Calculated properties

TiGeSi2N4O2 in P1 by DFT (PBEsol) -> cell volume V 135.1 Å³, number of atoms in the cell 10, volume per atom 13.51 Å³
La2AlAs3 in P-6m2 by DFT (PBE) -> unit-cell volume 160.2 Å³, number of atoms in the cell 6, volume per atom 26.69 Å³